triclinic La4Bi2O6(SO4)Se2 (space group P1); r2SCAN; magnetic moment: 0.00 μB per formula unit
pyrochlore lutetium dititanate (space group Fd-3m); r2SCAN; M_tot per f.u.: 0.00 μB
hexagonal YPd3H (space group P63/mmc); r2SCAN; net moment per formula unit: 0.00 μB
orthorhombic Rb2CrTe2 (space group Cmce); r2SCAN+rVV10 (remark: the magnetic order is undecided); total spin moment per formula unit: 0.00 μB
trigonal Hf6CN (space group P-31c); r2SCAN; total spin moment: 0.00 μB per formula unit
tetragonal silver bismuth ditelluride (AgBiTe2) (space group P4/mmm); r2SCAN+rVV10; net magnetic moment: 0.00 μB/formula unit
RaAgAmTe3 (space group Cmcm); r2SCAN+rVV10; magnetic moment per formula unit: 0.00 μB
monoclinic HfVO4 (space group C2/m); r2SCAN (remark: the magnetic order is undecided); magnetic moment per formula unit: 0.00 μB
tetragonal manganous sulfide (MnS) (space group I-4m2); vdW-DF-cx+U; total magnetic moment: 0.00 μB/formula unit
trigonal CoPt2In3 (space group P-3m1); r2SCAN (remark: another spin order may be lower); magnetic moment: 1.77 μB per formula unit
tetragonal Cs2HgPdBr6 (space group I4/mmm); HSEsol; magnetic moment per formula unit: 0.00 μB
Ba2Be2O3Te (space group R32); HSE06; total magnetic moment: 0.00 μB/formula unit
Mg2SiO4 (space group I-42d); HSE06; net magnetic moment: 0.00 μB/formula unit
tetragonal ZrAsS (space group P4/nmm); r2SCAN+rVV10; net magnetic moment: 0.00 μB/formula unit
trigonal Na2Sn2Ge2O7 (space group P321); r2SCAN; magnetic moment: 0.00 μB/formula unit
orthorhombic TiV2NbO8 (space group Cmm2); PBE (remark: another spin order may be lower); total spin moment: 3.0 μB/formula unit